| Compound | Space group | System | Functional | Remark | Result | experiment |
|---|---|---|---|---|---|---|
| BaSi7N10 | Pc | potassium-for-barium substitution | DD-RSH-CAM | further charges may be stable | transition level above valence band (0/-1) 1.46 eV; transition level below conduction band (0/-1) 4.84 eV | - |
| V5MnI12 | C2/m | - | r2SCAN+U+rVV10 | - | energy above hull 0.0 meV/atom; density 5.14 g/cm³; formation energy with spin-orbit coupling -0.768 eV/atom | - |
| InNdOSe2 | P4/nmm | under 3 GPa pressure | BEEF-vdW | - | density of states within about 0.2 eV of the Fermi level 0.932 states/eV per atom; spin polarisation near the Fermi level 96.68 %; largest spin moment on one atom 2.914 μB | - |
| SnGe2Si | I-42d | holes | r2SCAN+SOC | The undoped crystal's own electrons and holes change the coefficient by 10 μV/K or more up to 10¹⁸ per cm³ at 600 K and up to 10¹⁹ at 900 K, and the second set's often at heavier doping and lower temperature too. Those values, of which some even have their sign reversed, hang on the gap, and on giving electrons and holes the same relaxation time. r2SCAN usually makes a gap too narrow. HSE06 gives these bands a gap of 0.92 eV | highest power factor over relaxation time (with a coefficient of at least 100 microvolt per K, 300 K) 5.9 ×10¹⁰ W/(m K² s); highest power factor over relaxation time (with a coefficient of at least 100 microvolt per K, 600 K) 25 ×10¹⁰ W/(m K² s); highest power factor over relaxation time (with a coefficient of at least 100 microvolt per K, 900 K) 55 ×10¹⁰ W/(m K² s) | - |
| hexagonal GeSb2Te4 | R-3m | - | HSE06+SOC | - | undoped Seebeck coefficient (a, 300 K) 35 μV/K; undoped Seebeck coefficient (c, 300 K) 134 μV/K; undoped Seebeck coefficient (c, 600 K) 222 μV/K; undoped Seebeck coefficient (c, 900 K) 194 μV/K | - |
| InAu2Nd | Fm-3m | - | r²SCAN | - | mean Bader charge (Nd) 1.63 e; mean Bader charge (Au) -1.00 e; mean Bader charge (In) 0.37 e | - |
| HfF4 | P2_1/c | - | r²SCAN | - | calculated band gap 7.1 eV | - |
| SrCO3 | P21/m | - | r²SCAN | - | shear modulus 28.8 GPa; Young's modulus 74.8 GPa; Poisson ratio 0.30; density 3.68 g/cm³; hydrostatic bulk modulus 54.3 GPa; universal anisotropy index 2.0 | SrCO3 (strontianite (aragonite type), Pnma): shear modulus 32 GPa (single crystal, 298 K, from single-crystal stiffnesses, Brillouin spectroscopy), bulk modulus 59 GPa (single crystal, 298 K, adiabatic, from single-crystal stiffnesses, Brillouin spectroscopy); SrCO3 (strontianite, Pnma): density 3.78 g/cm³ (given as specific gravity) |
| Sn4TeS3 | Pm | conduction electrons | HSE06+SOC | - | Seebeck coefficient at 600 K (doping 1e+18 per cm³) -568 μV/K; Seebeck coefficient at 600 K (doping 1e+19 per cm³) -389 μV/K; Seebeck coefficient at 600 K (doping 1e+20 per cm³) -204 μV/K; Seebeck coefficient at 600 K (doping 1e+21 per cm³) -86 μV/K | - |
| CoV3Ta2 | R-3m | - | r²SCAN | - | reflectance (450 nm) 59 %; reflectance (550 nm) 62 %; reflectance (633 nm) 63 %; reflectance (650 nm) 63 % | - |
| AgPdMg2GeSb | Pmm2 | - | r2SCAN+rVV10 | - | width of the clear window above the lowest plasmon 0.00 eV; width of the hyperbolic range of photon energy 0.00 eV; chroma C* 47; lightness L* 55; redness a* 45; yellowness b* -16 | - |
| MgHgSe2 | Cm | - | r2SCAN+rVV10 | - | shear modulus 14.6 GPa; Young's modulus 40.1 GPa; Poisson ratio 0.37; density 5.79 g/cm³; hydrostatic bulk modulus 51.3 GPa; universal anisotropy index 1.3 | - |
| TcRe2 | R-3m | - | r²SCAN | - | shear modulus 165 GPa; Young's modulus 432 GPa | - |
| Co21AuAl17Te2 | I4mm | - | r²SCAN | - | density 7.01 g/cm³; energy above competing phases 58 meV/atom; cohesive energy 4.50 eV/atom; states at Fermi level 0.31 per eV per atom | - |
| LaSiBO5 stillwellite | P3_1 | germanium-for-boron substitution | HSE | - | transition level above valence band (+1/-1) 3.71 eV; transition level below conduction band (+1/-1) 3.46 eV | - |
| Al4NiSrSi2 | P4/mmm | - | r²SCAN | - | interband ε2 (3 eV) 24; interband ε2 (5 eV) 8.6 | - |
| orthorhombic Zn2SnO4 (010) [spinel (110)] covered by rhombohedral GeTe (11-20) | - | - | r2SCAN+rVV10 with HSE06 band edges | - | valence offset (film less substrate) 2.88 eV; conduction offset (film less substrate) 0.77 eV | - |
| TiZrMg2N4 | P2/m | scandium-for-zirconium substitution, on 1 of 4 sublattice sites | r²SCAN | - | substitution energy 1.1 eV | - |
| tetragonal WB | - | - | r²SCAN | - | mean on site force constant (W) 318 N/m; mean on site force constant (B) 216 N/m | - |
| Ti2N | P-3m1 | selenium-for-nitrogen substitution, on 1 of 9 sublattice sites | GGA-PBEsol | - | density of states within about 0.4 eV of the Fermi level 0.771 states/eV per atom | - |
| 2H-MoTe2 | P6_3/mmc | T = 600 K | r2SCAN+rVV10 | - | cubic forces at classical thermal displacements percent of harmonic 19; four phonon percent of heat carrying phonons scattering 7; tunnelling percent of conductivity 0.00 | - |
| Mg2TeS4 | Fdd2 | - | r²SCAN | - | bulk modulus 47 GPa | - |
| VTmO3(121) | Pnma | outermost layer 2 O, subsurface 2 O and O | r2SCAN+U | 4f moments left out | moment within spheres of topmost atoms (V) 1.38 μB | - |
| CuPdHf4 | Cmmm | - | r²SCAN | - | formation energy -0.3 eV/atom | - |
| GdSi | Pnma | - | r²SCAN | - | mean Bader charge (Gd) 1.31 e; mean Bader charge (Si) -1.31 e | - |
| Al3PtLu3Si2 | P-62m | - | r²SCAN | - | electrons per atom (filled shells, Al 3p) 2.2; band centre from the Fermi level (filled shells, Al 3p) -4.24 eV; electrons per atom (filled shells, Si 3p) 3.0; band centre from the Fermi level (filled shells, Si 3p) -3.55 eV | - |
| AgAuAl | P-6m2 | - | r²SCAN | - | states at Fermi level with spin-orbit coupling 0.29 per eV per atom | - |
| Ru4YLa | F-43m | neutral yttrium-site vacancy, 24-atom host supercell, chemical potentials taken from the elemental phases | r2SCAN+SOC | - | formation energy 2.7 eV | - |
| In6Ir6Sr | Immm | - | r²SCAN | - | states at the Fermi level 0.73 per eV per atom | - |
| CaEu2Cu2O6 | C2/c | - | r2SCAN+U | - | states at the Fermi level per eV per atom of its element (Ca 3d) 0.003; states at the Fermi level per eV per atom of its element (Eu 5d) 0.011; states at the Fermi level per eV per atom of its element (Eu 4f) 0.77; states at the Fermi level per eV per atom of its element (Cu 3d) 0.027; states at the Fermi level per eV per atom of its element (O 2p) 0.057 | - |
| V2MnO5 | Cmcm | temperature: 300 | HSE | - | share of the heat-carrying phonons' scattering that is by four-phonon collisions at 300 K by the Boltzmann equation in HSE06 21.5 %; free path beyond which half of the heat is carried at 300 K by the Boltzmann equation in HSE06 17.5 nm | - |
| CoNiGeSi3 | R3m | +1.6% uniaxial strain along [0001], other dimensions held | GGA-PBEsol | - | density of states within about 0.2 eV of the Fermi level 0.197 states/eV per atom; energy relative to the unstrained cell 2.635 meV/atom; uniaxial stress, positive in tension 4.155 GPa | - |